First-principles data

Formula  Symmetry  Case  Method  Remark  Result
triclinic IrRu2V  P1, no. 1  -  DFT-r2SCAN  -  plasma frequency 4.25 eV; rms Fermi velocity 3.94 ×10⁵ m/s; resistivity times mean free path 11.9 ×10⁻¹⁶ Ω m²; lowest plasma frequency 3.73 eV; highest plasma frequency 4.69 eV; resistivity times mean free path along best axis 10.7 ×10⁻¹⁶ Ω m²
rhombohedral YCe3Cs4S8  R-3m, no. 166  -  r²SCAN+rVV10  -  field gradient Vzz (Y) 2.27 ×10²¹ V/m²; field gradient's asymmetry (Y) 0.00
cubic La2O3  Ia-3, no. 206  point defect Zr_La, site 8a: 0 0 0  DFT-HSE06  -  zero phonon line (hole capture at charge 0) 4.49 eV; relaxation energy (hole capture at charge 0) 0.94 eV; mean phonon energy (hole capture at charge 0) 46 meV; lower bound on the Huang Rhys factor (hole capture at charge 0) 20.4; classical barrier to nonradiative capture (hole capture at charge 0) 3.36 eV; emission peak if radiative (hole capture at charge 0) 3.55 eV
orthorhombic AuAg2  Immm, no. 71  (012) facet  DFT-r2SCAN  -  work function 4.4 eV
tetragonal ScGaCu2S4  I-42m, no. 121  -  DFT-PBEsol  doubtful  mean electronic relative permittivity 8.446; long-wavelength refractive index (mean over directions) 2.906
BaAs2O6  C2/c  N on O's site, site 8f at 0.18 0.38 0.04  r²SCAN with HSE06 band edges  -  unpaired electrons (charge +3) 0.00; unpaired electrons (charge +2) 1; unpaired electrons (charge +1) 0.00; unpaired electrons (charge 0) 1; unpaired electrons (charge -1) 0.00
orthorhombic MgBa2Sb2  Cmc21, no. 36  -  r²SCAN+rVV10 and r²SCAN  -  electron Frohlich coupling 0.853; electron polaron binding 16 meV; electron polaron mass 0.42 m_e; hole Frohlich coupling 0.913; hole polaron binding 17 meV; hole polaron mass 0.50 m_e
cubic ScAl3(110) on top of monoclinic PaOBr3(001)  -  -  r²SCAN+rVV10 with HSE06 band edges  this method failed a lab check: a barrier's change between two metals on one substrate  electron barrier 0.47 eV; hole barrier 2.33 eV
tetragonal SnBeAg2S4  I-42m, no. 121  (110) facet, half a plane of Ag termination above S, from the bulk band edges  DFT-HSE06  -  surface ionization energy 6.4 eV
triclinic Co3Si4O10F2  P-1, no. 2  -  r²SCAN+U+rVV10  -  energy of formation -2.6 eV/atom
trigonal Cr2CaRb3Br9  P-3m1, no. 164  -  r²SCAN+U+rVV10  -  site moments (Cr) 3.67 μB
monoclinic C16H16ClNO4  Cc, no. 9  -  r²SCAN with spin–orbit coupling  -  valence spin splitting 1 meV; conduction spin splitting 0.00 meV
orthorhombic TaMnS4  Pmn21, no. 31  -  r²SCAN+rVV10  -  sizes of spin moments (with spin-orbit coupling, Mn) 2.97 μB; net spin moment (with spin-orbit coupling) 2.95 μB per formula unit
tetragonal Al2RuZr  P4/mmm, no. 123  -  DFT-r2SCAN  -  states at the Fermi level 0.68 per eV per atom
monoclinic NaGeO5As  C2/c, no. 15  evaluated at temperature T = 600 K  DFT-r2SCAN  -  cubic forces at classical thermal displacements percent of harmonic 21; four phonon percent of heat carrying phonons scattering 13; tunnelling percent of conductivity 23
tetragonal SnTi3  I4/mmm, no. 139  -  DFT-PBEsol  -  density of states within about 0.2 eV of the Fermi level 1.113 states/eV per atom; mean Fermi velocity 2.419 10⁵ m/s; Drude plasma energy (mean over directions) 3.367 eV; Drude plasma energy (in the basal plane) 3.540 eV; resistivity times mean free path, ρλ (mean over directions) 12.74 10⁻¹⁶ Ω m²; resistivity times mean free path, ρλ (in the basal plane) 12.37 10⁻¹⁶ Ω m²